DFT results

monoclinic Tl2HfSe3 (P21/m, no. 11) (start: r²SCAN, carriers: holes) was studied in G0W0@r2SCAN, where its hole mass by G0W0, in the lightest direction equals 0.14 mₑ, its hole mass by G0W0, in the heaviest direction equals 0.85 mₑ, its assured density-of-states mass of the holes by G0W0 equals 0.44 mₑ, its complexity factor of the holes by G0W0 equals 1.6 and its assured complexity factor of the holes by G0W0 equals 1.6.
Within G0W0@r2SCAN, orthorhombic BiSbSe3 (Pnma, no. 62) (start: r²SCAN, carriers: holes) is found to have a hole mass by G0W0, in the lightest direction of 0.91 mₑ, a hole mass by G0W0, in the heaviest direction of 1.88 mₑ, an assured density-of-states mass of the holes by G0W0 of 2.82 mₑ, a complexity factor of the holes by G0W0 of 3.2 and an assured complexity factor of the holes by G0W0 of 3.2.